Simulation summary

2H-WSe2, tin substituting for tungsten, in the growth limit that most favours this defect / r2SCAN+rVV10 with HSE06 band edges / formation energy with the Fermi level at midgap: 3.46 eV
kawazulite (Bi2Te2Se), europium substituting for bismuth, in the growth limit that most favours this defect / r2SCAN+rVV10 with HSE06 band edges (remark: further charges may be stable) / formation energy with the Fermi level at midgap: 0.62 eV
K3NbSe4 (No. 62), fluorine substituting for selenium, 8d (0.17, 0.57, 0.95), at the defect's most favourable chemical potentials / r2SCAN+rVV10 with HSE06 band edges (remark: further charges may be stable) / formation energy with the Fermi level at midgap: 0.83 eV
In7AlP8 (No. 216), antisite phosphorus on the indium sublattice, 4a site at x = 0, y = 0, z = 0, growth conditions giving the lowest defect formation energy / r2SCAN+rVV10 with HSE06 band edges (remark: further charges may be stable) / formation energy with the Fermi level at midgap: 1.36 eV